DFT results

BaSrInWO6 in C2/c
functional: r2SCAN+U
magnetic moment per atom: 0.0 Bohr magnetons per atom

Li6O6Pu in R-3m, no. 166
functional: r2SCAN+U
formation energy relative to the convex hull: 0.0 meV atom⁻¹
volumetric mass density: 4.32 g/cm3